[LDA] strontium silver copper phosphide Sr2AgCu3P4 [P-4m2], neutral copper-site vacancy (4-fold site), 30-atom cell: density of states within about 0.4 eV of the Fermi energy = 0.383 states/eV per atom